BEEF-vdW gives GaSBr (C2/m) (in the unit cell of AlSBr) (remark: without LO-TO splitting) a highest optical phonon frequency at Γ of 350 cm^-1.